## rhombohedral Zn3TeO6 in R-3
r2SCAN results
B0: 138 GPa

## orthorhombic Sr-Ca-Pt-Ga compound SrCaPt2Ga4 in Amm2
r2SCAN results
B0: 64 GPa

## monoclinic Ga6Al2P4SbAs3 in Cm
PET-OMat-S (machine-learned potential) results
B0: 65 GPa

## h-MnScO3
r2SCAN+U results
B0: 188 GPa

## orthorhombic Y2S2Se in Immm
PET-OMAD-S+D3(BJ) (machine-learned potential) results
B0: 50 GPa

## orthorhombic Na4(SeO4)2·3H2O in Fdd2
r2SCAN results
B0: 34 GPa

## Ba2CdTaO6 in Fm-3m
r2SCAN results
B0: 121 GPa

## tetragonal SrCaGe2N2 in P4mm, (1,1) superlattice
MACE-MPA-0 (machine-learned potential) results
B0: 64 GPa

## CdHPO3 in R-3
r2SCAN results
B0: 67 GPa

## orthorhombic samarium cobalt germanide SmCoGe in Pnma
MACE-MPA-0 (machine-learned potential) results
B0: 98 GPa

## hexagonal Ca-Ni-Cu compound CaNi4Cu in P-6m2
r2SCAN results
B0: 134 GPa

## hexagonal vanadium molybdenum nitride V4Mo2N7 in P63mc
r2SCAN results
B0: 333 GPa

## tetragonal Fe-Ir-Zn compound Fe2Ir3Zn in P4/mmm
r2SCAN results
B0: 244 GPa

## triclinic nickel gold selenide Ni2AuSe4 in P-1
r2SCAN results
B0: 32 GPa

## orthorhombic plutonium copper silicide Pu3Cu2Si3 in Cmcm
r2SCAN results
B0: 87 GPa

## orthorhombic strontium aluminum silicide Sr3Al2Si2 in Immm
r2SCAN results
B0: 46 GPa